Computed values

We ran r2SCAN+SOC on Ru3Zn (Pmmm) and found that its cell volume is 53.94 Å³, its number of atoms in the cell is 4 and its volume per atom is 13.48 Å³. When K2ZnCoH6 (P-3m1) is calculated with HSE06, the unit cell volume (Z = 1) is 130.9 Å³. When red bronze KMo3O9 (C2/m) is calculated with HSE06, the unit-cell volume is 743.6 Å³ and the number of atoms in the cell is 52. We ran PBEsol on NiAlSn (I4mm) and found that its cell volume V is 99.92 Å³, its number of atoms in the cell is 6 and its volume per atom is 16.65 Å³. When Na2HgCdF8 (P-1) is calculated with r2SCAN, the unit cell volume is 160.6 Å³ and the number of formula units Z is 1. We ran SevenNet-l3i5+D3(BJ) (machine-learned potential) on LaBiAl2O6 (P4/nbm) and found that its conventional cell volume is 216.8 Å³ and its number of atoms in the cell is 20. When AlB2-type MgB2 is calculated with r2SCAN, the unit cell volume is 28.65 Å³ and the number of atoms in the cell is 3. We ran r2SCAN+rVV10 on Bi3InSe3Te3 (R3m) and found that its cell volume (hexagonal axes) is 931.8 Å³ and its number of atoms in the cell is 30. We ran PBEsol on hcp Ta (P6_3/mmc) and found that its conventional cell volume (2 atoms) is 36.29 Å³ and its volume per atom is 18.15 Å³. When HfRhSi (P-62m) is calculated with LAK, the volume of the conventional unit cell is 144.0 Å³ and the number of formula units Z is 3. When Si2CGe (Pmn2_1) is calculated with PBEsol, the unit-cell volume is 117.3 Å³ and the number of atoms in the cell is 8. When CdBeGe2N4 (I-4) is calculated with r2SCAN, the cell volume V is 177.8 Å³, the number of atoms in the cell is 16 and the volume per atom is 11.11 Å³. When Mg3PtCu2 (P-3m1) is calculated with r2SCAN, the conventional cell volume is 183.4 Å³, the number of formula units Z is 2 and the volume per atom is 15.28 Å³. When RaAgSCl (P4/nmm) is calculated with r2SCAN, the unit cell volume (Z = 2) is 214.4 Å³. When ScAgSnS4 (Imma) is calculated with HSE06, the volume of the unit cell is 624.5 Å³ and the number of atoms in the cell is 28. When Zr2FeRh (Fm-3m) is calculated with r2SCAN, the unit cell volume is 274.7 Å³ and the number of formula units Z is 4.